Within DFT (r2SCAN), Ti2BN (Cmcm) is found to have an a-axis resistivity at room temperature of 31 micro-ohm cm, an electrical resistivity along the b axis at room temperature of 32 micro-ohm cm and an electrical resistivity along the c axis at room temperature of 23 micro-ohm cm. Dy3Cu4Ge4 (Immm) was studied in DFT (r2SCAN), where its a-axis resistivity at room temperature equals 14 micro-ohm cm, its electrical resistivity along the b axis at room temperature equals 23 micro-ohm cm and its electrical resistivity along the c axis at room temperature equals 34 micro-ohm cm. Within DFT (r2SCAN), NbNi6Al (P4/mmm) is found to have an a-axis resistivity at room temperature of 15 micro-ohm cm and an electrical resistivity along the c axis at room temperature of 22 micro-ohm cm.